Computed values

monoclinic C7H8S (P21/c) by r2SCAN+rVV10 → hydrostatic pressure coefficient of the energy gap -178 meV/GPa, theoretical band gap volume deformation potential 1.98 eV, theoretical hydrostatic deformation potential of the lowest direct gap (dE/d ln V) 1.27 eV, bulk modulus 11.1 GPa